DFT results

When LaIrGeP [P4/nmm] is calculated with r2SCAN meta-GGA, the ρλ figure of merit along the worst transport axis is 25.2 ×10⁻¹⁶ Ω m². We ran r2SCAN+rVV10 on YSc2In3Se6 (yttrium scandium indium selenide) [C2/m] and found that its max. phonon frequency is 277 cm-1, its maximum longitudinal phonon frequency at the Gamma point is 277 cm-1, its DOS-weighted average phonon frequency ω_av is 120 cm-1, its Debye temperature θ_D from the average phonon frequency is 229 K, its maximum phonon gap width Δω_max is 0 cm-1 and its vibrational energy at 0 K is 22.2 meV atom⁻¹. We ran r2SCAN+rVV10 on KNaHgS2 [Cmme] and found that its Hg–S nearest-neighbor distance is 2.33 angstrom, its Na–S nearest-neighbor distance is 2.77 angstrom and its K–S nearest-neighbor distance is 3.40 angstrom. When intermetallic Ta2RhCu [P4mm] is calculated with r2SCAN meta-GGA, the bulk modulus B is 226 GPa. When V3Mn/a-ZrO2 is calculated with r2SCAN with HSE06 band edges (remark: a learned potential made the glass; doubtful), the Schottky barrier height for holes is 3.974 eV. We ran r2SCAN meta-GGA on Cd2ScTaO6 (cadmium scandium tantalum oxide) [P21/c] and found that its volume is 12.0 Å^3/atom. We ran r2SCAN meta-GGA on effenbergerite (Han blue) and found that its calculated smallest valence-to-conduction band separation at the same k-point is 2.88 eV. We ran r2SCAN meta-GGA on Sr3Zn2P4 (strontium zinc phosphide) [C2/m] (temperature: 300 K) and found that its 50% thermal conductivity accumulation frequency at 100 nm grain size is 65 cm-1 and its 90% thermal conductivity accumulation frequency at 100 nm grain size is 150 cm-1. When FePdP [P-62m] is calculated with r2SCAN, with independent particles, the 193 nm k value of the film is 1.90 and the film RI at 193 nm is 2.26. When intermetallic Zr3Sc3Ru2Pt4 [I4/mmm] is calculated with MACE-MPA-0 (machine-learned potential), the VRH shear modulus G is 40.01 GPa, the VRH Young's modulus is 110.3 GPa, the maximum phonon frequency at Γ (simulation cell) is 232.8 cm-1, the formation energy referenced to the P4/mmm phases of Sc3RuPt2 and Zr3RuPt2 is -12.23 meV atom⁻¹, the Poisson's ratio from the Hill-averaged bulk and shear moduli is 0.379 and the longitudinal wave velocity of the polycrystalline aggregate is 4.386 km s⁻¹. When F on S's site in MgZnSeS [P3m1] (in the growth that favours it most) is calculated with r2SCAN with HSE06 band edges, the defect formation energy of the +1 charge state for E_F at the valence band edge is -0.40 eV and the defect formation energy of the -1 charge state for E_F at the valence band edge is 4.62 eV. We ran HSE06 with r2SCAN's spin-orbit shift on a BN/GeH heterobilayer and found that its calculated energy gap of GeH is 1.95 eV and its calculated energy gap of BN is 5.65 eV. When intermetallic CuPdAg4 [Pmmm] is calculated with DFT (PBEsol), the formation energy from the elements is 0.01 eV per atom. We ran r2SCAN meta-GGA on intermetallic ScPt2Zn3 [P6/mmm] and found that its bulk modulus B is 146 GPa. We ran r2SCAN with HSE06 band edges on Al on Ge's site in AgGeSbO5 [C2/c] (remark: further charges may be stable) and found that its (0/−) CTL above the VBM is 1.12 eV and its (0/−) CTL below the CBM is 0.99 eV. When intermetallic Pd12Pt3Ag [P4/mmm] is calculated with r2SCAN meta-GGA, the first-neighbor distance r(Pd–Pd) is 2.76 angstrom, the Pd–Pt nearest-neighbor distance is 2.76 angstrom and the Pd–Ag nearest-neighbor distance is 2.77 angstrom. When Ca6Rh2Sn [Immm] is calculated with r2SCAN meta-GGA, the total spin magnetization with SOC is 1.20 μB per formula unit. We ran DFT (PBEsol) on AgTlS (silver thallium sulfide) [Pnma] and found that its calculated VBM–CBM gap is 0.26 eV. When Ra2MnMoO6 [Fm-3m] is calculated with r2SCAN+U, the energy above the hull (EAH) is 0.0 meV atom⁻¹, the density is 8.07 g/cm3 and the formation energy per atom including spin-orbit coupling is -2.576 eV per atom. We ran r2SCAN meta-GGA on SrBiTaO6 [P-31c] and found that its formation energy from the elements is -2.33 eV per atom. We ran r2SCAN meta-GGA on the (10-11) intermetallic SrCa3Al8 surface [R3m] (Al termination above Ca, 3 Al, Ca, Al and Ca and, on the other side, Sr termination above 3 Al) and found that its mean surface excess energy per unit area is 0.92 J m⁻² and its tensile surface stress averaged over both faces and all in-plane directions is 0.8 N/m. We ran HSE06 hybrid DFT on intermetallic SrPtZn2 [R-3m] and found that its formation energy from the elements is -0.59 eV per atom. When Rb3Ce2PaSe6 (rubidium cerium protactinium selenide) [C2/m] is calculated with HSE06 hybrid DFT, the calculated VBM–CBM gap is 0.00 eV. We ran r2SCAN meta-GGA on BaIr4Si4 (barium iridium silicide) [I4/m] and found that its ħω_p is 3.05 eV, its √⟨v_F²⟩ is 3.92 ×10⁵ m/s, its figure of merit ρ_0λ is 24.5 ×10⁻¹⁶ Ω m², its lowest plasma frequency ω_p is 1.69 eV, its plasma frequency along the direction where it is highest is 4.70 eV and its ρλ along the most favorable axis is 11.9 ×10⁻¹⁶ Ω m².